Simulation summary

* tetragonal Y2Sc2Ga2O (#139): DFT-r2SCAN phonon mean-free-path at a normalised accumulated thermal conductivity of 0.5 at 300 K (Peierls–Boltzmann equation, r²SCAN) 41.5 nm, proportion of heat-carrying phonon scattering due to four-phonon interactions in an r2SCAN BTE calculation at 300 K 8.9 %
* hexagonal NbRhGe (#189): r2SCAN+rVV10 phonon mean-free-path at a normalised accumulated thermal conductivity of 0.5 at 300 K (Peierls–Boltzmann equation, r²SCAN) 29.9 nm, proportion of heat-carrying phonon scattering due to four-phonon interactions in an r2SCAN BTE calculation at 300 K 4.4 %